DFT results

Rb₂Na₃ReO₆ (space group C2/m), Mg substituting for Na (MgNa), Wyck. 4h, x/a = 0, y/b = 0.17, z/c = 0.5; r2SCAN with HSE06 band edges (remark: further charges may be stable); number of unpaired electrons in the +1 charge state: 0.00; number of unpaired electrons in the 0 charge state: 1
SrS₃ (strontium trisulfide) (space group Aea2), Cl substituting for S (ClS), Wyckoff site 8b, x = 0.14, y = 0.17, z = 0.64; r2SCAN+rVV10 with HSE06 band edges (remark: further charges may be stable); number of unpaired electrons in the 0 charge state: 1; number of unpaired electrons in the -1 charge state: 0.00